Si₂CN₄ (100)/cubic CdS (110); r²SCAN+rVV10; work of separation 0.860 J/m²; shortest distance across 2.16 Å; interface dipole 0.493 eV
YF₃ (101)/BiF₃ (101); r²SCAN+rVV10; work of separation 1.48 J/m²; shortest distance across 2.24 Å; interface dipole -0.182 eV
monoclinic MoO₂ (010)/GaS (0001); r²SCAN+rVV10 (remark: this method failed a lab check: work of separation); work of separation 0.203 J/m²
WSi₂ (101)/MgCu₂ (111); r²SCAN+rVV10; work of separation 3.23 J/m²; shortest distance across 2.19 Å; contact potential 0.67 eV
Cs₂PtCl₆ (100)/Bi₄Ge₃O₁₂ (100); r²SCAN+rVV10; work of separation 0.277 J/m²; shortest distance across 2.77 Å; interface dipole -1.30 eV
VP (101̄0)/CaMg₂Sb₂ (101̄1); r²SCAN+rVV10 (remark: this method failed a lab check: work of separation); work of separation 0.71 J/m²
Fe(110) on TiSi-ended Ti5Si3(0001) (Mn5Si3 structure); r²SCAN+rVV10 (remark: this method failed its lab check); work of separation 3.85 J/m²; work of adhesion (at most twice the metal's surface energy) 3.85 J/m²; contact angle 69 degrees
MgAg (100)/Bi₁₂SiO₂₀ (100); r²SCAN+rVV10 (remark: this method failed a lab check: work of separation); work of separation 2.07 J/m²
ZrRh₃ (110)/FeCo (110); r²SCAN+rVV10; work of separation 4.69 J/m²; shortest distance across 2.44 Å; contact potential -0.53 eV
BeAl₂O₄ (010)/BeO (112̄0), coincidence cell 2; r²SCAN+rVV10; work of separation 1.42 J/m²; shortest distance across 1.63 Å; interface dipole -0.357 eV
TiPtSn (110)/cubic BN (110); r²SCAN+rVV10; work of separation 1.59 J/m²; shortest distance across 2.01 Å; interface dipole -0.96 eV
P63/mmc GaS(0001) on P63mc ZnO(0001)B, fit 3; r²SCAN+rVV10; work of separation 0.591 J/m²; shortest distance across 2.31 Å